compound	symmetry	theory	result
Cr2VTe3	P63/mcm	r2SCAN+rVV10	volume of the conventional unit cell 276.6 Å³; number of formula units Z 2
ordered Mg0.5Zn0.5O	R-3m, no. 166	PBE+D3(BJ)	conventional cell volume (hexagonal axes) 115.4 Å³; number of atoms in the cell 12; volume per atom 9.613 Å³
Mg2NbPd8	C2/m	r2SCAN	cell volume V 337.7 Å³; number of formula units Z 2; volume per atom 15.35 Å³
Y2MnC4	P-1, no. 2	r2SCAN	volume of the unit cell (14 atoms) 186.2 Å³
RuIrCu3Al5	Cm, no. 8	r2SCAN	cell volume 282.1 Å³; number of atoms in the cell 20
Ta2CuGa3	P63/mmc, no. 194	r2SCAN	unit cell volume (12 atoms) 175.6 Å³
rhombohedral BiAlO3	R3c, no. 161	r2SCAN+rVV10	unit cell volume (hexagonal axes, 30 atoms) 329.0 Å³
MgZn3O4	P-4m2, no. 115	r2SCAN	unit cell volume 94.68 Å³; number of formula units Z 1
CsAgZnCl4	P21/m, no. 11	r2SCAN+rVV10	cell volume V 378.6 Å³; number of formula units Z 2
KHBr2	I4/mcm	r2SCAN+D3(BJ)	cell volume V (Z = 4) 427.7 Å³
NbMoSe3Te	P3m1, no. 156	rVV10	unit-cell volume (Z = 1) 140.9 Å³; volume per atom 23.49 Å³
LaCuOSe	P4/nmm, no. 129	r2SCAN	unit cell volume (Z = 2) 145.0 Å³